crystal & space group & method & remark & result \\
\hline
perovskite CrInO$_{3}$ & - & r²SCAN+U & - & E_above_hull 39 meV atom⁻¹; density 6.78 g/cm3 \\
Na5Co2S4Br & I4mm & r2SCAN & - & E_above_hull 0.0 meV atom⁻¹; cohesive energy per atom 3.46 eV per atom; density 2.85 g/cm3 \\
monoclinic SnAuYTe$_{3}$ & P2$_{1}$/m & r²SCAN+rVV10 & - & E_above_hull 74 meV atom⁻¹; cohesive energy per atom 3.93 eV per atom; density 7.37 g/cm3; formation energy per atom including spin-orbit coupling -0.725 eV per atom \\
tetragonal NpNiNa$_{2}$O$_{6}$ & I4/mmm & r²SCAN+U & - & E_above_hull 124 meV atom⁻¹; density 5.97 g/cm3; formation energy per atom including spin-orbit coupling -2.101 eV per atom \\
Nd$_2$ScCrO$_6$ & #14 & r²SCAN+U & 4f levels left out & E_above_hull 5 meV atom⁻¹; density 6.52 g/cm3; total magnetic moment without the 4f contribution 0.00 μB per formula unit \\
orthorhombic Cu$_{2}$K$_{4}$SbAs & Amm2 & r²SCAN+rVV10 & - & E_above_hull 12 meV atom⁻¹; cohesive energy per atom 2.65 eV per atom; density 3.38 g/cm3; formation energy per atom including spin-orbit coupling -0.420 eV per atom \\
Ca2GeI6 & P-31m & r²SCAN+rVV10 & - & E_above_hull 4 meV atom⁻¹; cohesive energy per atom 3.24 eV per atom; density 4.35 g/cm3; formation energy per atom including spin-orbit coupling -1.313 eV per atom \\
monoclinic PuZnBaO$_{5}$ & C2/c & r2SCAN & - & E_above_hull 97 meV atom⁻¹; cohesive energy per atom 5.20 eV per atom; density 6.77 g/cm3; formation energy per atom including spin-orbit coupling -2.644 eV per atom \\